Calculated properties

hexagonal Al2Pt3Sc3 (P63/mcm) | r2SCAN meta-GGA | average atomic basin volume of scandium from Bader analysis 11.6 Å3 | average atomic basin volume of platinum from Bader analysis 30.3 Å3 | average atomic basin volume of aluminum from Bader analysis 8.4 Å3
Sr2Pt3ZnGe4 (P-4m2) | r2SCAN meta-GGA | average atomic basin volume of strontium from Bader analysis 17.8 Å3 | average atomic basin volume of platinum from Bader analysis 24.9 Å3 | average atomic basin volume of zinc from Bader analysis 15.7 Å3 | average atomic basin volume of germanium from Bader analysis 17.9 Å3
triclinic C16H18N2Zn (P-1) | r2SCAN+rVV10 | average atomic basin volume of nitrogen from Bader analysis 13.6 Å3 | average atomic basin volume of hydrogen from Bader analysis 6.8 Å3 | average atomic basin volume of zinc from Bader analysis 13.9 Å3 | average atomic basin volume of carbon from Bader analysis 11.1 Å3
α-VTeO4 | r2SCAN+U+rVV10 | average atomic basin volume of vanadium from Bader analysis 7.5 Å3 | average atomic basin volume of tellurium from Bader analysis 16.5 Å3 | average atomic basin volume of oxygen from Bader analysis 13.4 Å3
LaAu2F8 (I422) | r2SCAN meta-GGA | average atomic basin volume of lanthanum from Bader analysis 17.9 Å3 | average atomic basin volume of gold from Bader analysis 18.4 Å3 | average atomic basin volume of fluorine from Bader analysis 14.9 Å3
cubic CrMoWTa (F-43m) | r2SCAN meta-GGA | average atomic basin volume of tantalum from Bader analysis 14.7 Å3 | average atomic basin volume of tungsten from Bader analysis 17.8 Å3 | average atomic basin volume of molybdenum from Bader analysis 16.1 Å3 | average atomic basin volume of chromium from Bader analysis 12.0 Å3
C16H14Cl2N4OZn (P-1) | r2SCAN+rVV10 | average atomic basin volume of zinc from Bader analysis 11.7 Å3 | average atomic basin volume of carbon from Bader analysis 10.7 Å3 | average atomic basin volume of oxygen from Bader analysis 14.2 Å3 | average atomic basin volume of nitrogen from Bader analysis 10.6 Å3 | average atomic basin volume of hydrogen from Bader analysis 5.9 Å3 | average atomic basin volume of chlorine from Bader analysis 32.8 Å3
Sr2DySbO6 (P21/c) | r2SCAN meta-GGA | average atomic basin volume of strontium from Bader analysis 16.6 Å3 | average atomic basin volume of dysprosium from Bader analysis 12.9 Å3 | average atomic basin volume of antimony from Bader analysis 8.8 Å3 | average atomic basin volume of oxygen from Bader analysis 14.3 Å3
hexagonal Al3Ni2U (P6/mmm) | r2SCAN meta-GGA | average atomic basin volume of uranium from Bader analysis 21.4 Å3 | average atomic basin volume of nickel from Bader analysis 20.2 Å3 | average atomic basin volume of aluminum from Bader analysis 10.7 Å3
Nb3IrN (Cmcm) | r2SCAN meta-GGA | average atomic basin volume of niobium from Bader analysis 13.6 Å3 | average atomic basin volume of iridium from Bader analysis 22.7 Å3 | average atomic basin volume of nitrogen from Bader analysis 10.0 Å3
tetragonal Ga5CoV (P4/mmm) | r2SCAN meta-GGA | average atomic basin volume of vanadium from Bader analysis 11.6 Å3 | average atomic basin volume of cobalt from Bader analysis 13.2 Å3 | average atomic basin volume of gallium from Bader analysis 15.6 Å3
rhombohedral CrBe2KF8 (R-3) | r2SCAN+U | average atomic basin volume of potassium from Bader analysis 20.9 Å3 | average atomic basin volume of beryllium from Bader analysis 1.3 Å3 | average atomic basin volume of chromium from Bader analysis 7.4 Å3 | average atomic basin volume of fluorine from Bader analysis 14.9 Å3
orthorhombic Cm2MoN4 (Fddd) | r2SCAN meta-GGA | mean atomic basin volume of curium from Bader analysis 18.5 Å3 | average atomic basin volume of molybdenum from Bader analysis 11.7 Å3 | average atomic basin volume of nitrogen from Bader analysis 15.1 Å3
orthorhombic SnLa4GeN (Cmcm) | r2SCAN meta-GGA | average atomic basin volume of lanthanum from Bader analysis 25.1 Å3 | average atomic basin volume of tin from Bader analysis 46.9 Å3 | average atomic basin volume of germanium from Bader analysis 41.6 Å3 | average atomic basin volume of nitrogen from Bader analysis 15.4 Å3
trigonal Cd2SrRb3Cl9 (P-3m1) | r2SCAN+rVV10 | average atomic basin volume of rubidium from Bader analysis 31.4 Å3 | average atomic basin volume of strontium from Bader analysis 17.5 Å3 | average atomic basin volume of cadmium from Bader analysis 15.2 Å3 | average atomic basin volume of chlorine from Bader analysis 34.1 Å3
monoclinic Nb2Sr4O9 (C2/c) | r2SCAN meta-GGA | average atomic basin volume of strontium from Bader analysis 16.6 Å3 | average atomic basin volume of niobium from Bader analysis 9.1 Å3 | average atomic basin volume of oxygen from Bader analysis 14.5 Å3